formula  symmetry  system  theory  remark  result
monoclinic yttrium oxyorthogermanate (Y2GeO5)  No. 14  n-type conduction  r2SCAN+SOC  -  Seebeck coefficient S at T = 900 K and doping concentration 1e+18 cm⁻³ -549 μV/K; Seebeck coefficient S at T = 900 K and doping concentration 1e+19 cm⁻³ -353 μV/K; Seebeck coefficient S at T = 900 K and doping concentration 1e+20 cm⁻³ -169 μV/K
ScSbS3  P21/m  holes  HSE06+SOC  -  Seebeck coefficient S at T = 900 K and doping concentration 1e+18 cm⁻³ 580 μV/K; Seebeck coefficient S at T = 900 K and doping concentration 1e+19 cm⁻³ 384 μV/K; Seebeck coefficient S at T = 900 K and doping concentration 1e+20 cm⁻³ 195 μV/K; Seebeck coefficient S at T = 900 K and doping concentration 1e+21 cm⁻³ 54 μV/K
rhombohedral CBBF (CsBe2(BO3)F2)  No. 155  n-type conduction  r2SCAN+SOC  -  Seebeck coefficient S at T = 900 K and doping concentration 1e+18 cm⁻³ -551 μV/K; Seebeck coefficient S at T = 900 K and doping concentration 1e+19 cm⁻³ -354 μV/K; Seebeck coefficient S at T = 900 K and doping concentration 1e+20 cm⁻³ -169 μV/K
β-strontium cyanamide  -  n-type conduction  HSE06+SOC  -  Seebeck coefficient S at T = 900 K and doping concentration 1e+18 cm⁻³ -568 μV/K; Seebeck coefficient S at T = 900 K and doping concentration 1e+19 cm⁻³ -370 μV/K; Seebeck coefficient S at T = 900 K and doping concentration 1e+20 cm⁻³ -183 μV/K
orthorhombic Ag2CdGeS4  No. 33  mobile holes (h⁺)  HSE06+SOC  -  Seebeck coefficient S at T = 900 K and doping concentration 1e+18 cm⁻³ 744 μV/K; Seebeck coefficient S at T = 900 K and doping concentration 1e+19 cm⁻³ 545 μV/K; Seebeck coefficient S at T = 900 K and doping concentration 1e+20 cm⁻³ 348 μV/K; Seebeck coefficient S at T = 900 K and doping concentration 1e+21 cm⁻³ 163 μV/K
trigonal Tl2TiF6  No. 164  n-type conduction  HSE06+SOC  The electrons are so heavy that they may hop rather than move in bands, which the calculation assumes  Seebeck coefficient S at T = 900 K and doping concentration 1e+18 cm⁻³ -903 μV/K; Seebeck coefficient S at T = 900 K and doping concentration 1e+19 cm⁻³ -704 μV/K; Seebeck coefficient S at T = 900 K and doping concentration 1e+20 cm⁻³ -506 μV/K; Seebeck coefficient S at T = 900 K and doping concentration 1e+21 cm⁻³ -306 μV/K
tetragonal copper zinc silicon selenide (Cu2ZnSiSe4)  No. 121  n-type conduction  HSE06+SOC  -  Seebeck coefficient S at T = 900 K and doping concentration 1e+18 cm⁻³ -421 μV/K; Seebeck coefficient S at T = 900 K and doping concentration 1e+19 cm⁻³ -237 μV/K; Seebeck coefficient S at T = 900 K and doping concentration 1e+20 cm⁻³ -130 μV/K
monoclinic Bi2ZnF8  No. 12  mobile holes (h⁺)  r2SCAN+SOC  -  Seebeck coefficient S at T = 900 K and doping concentration 1e+18 cm⁻³ 784 μV/K; Seebeck coefficient S at T = 900 K and doping concentration 1e+19 cm⁻³ 586 μV/K; Seebeck coefficient S at T = 900 K and doping concentration 1e+20 cm⁻³ 388 μV/K; Seebeck coefficient S at T = 900 K and doping concentration 1e+21 cm⁻³ 199 μV/K